Computed values

When O6 Pb1 Pu1 Y1 in P-31c is calculated with r²SCAN+U, the magnitude of the O quadrupole coupling constant is 3.17 MHz and the maximum oxygen nuclear quadrupole resonance (NQR) frequency is 0.937 MHz.
We ran r²SCAN+rVV10 on Cs4 H6 Os1 in Im-3m and found that its magnitude of the H quadrupole coupling constant is 0.068 MHz and its maximum hydrogen nuclear quadrupole resonance (NQR) frequency is 0.051 MHz.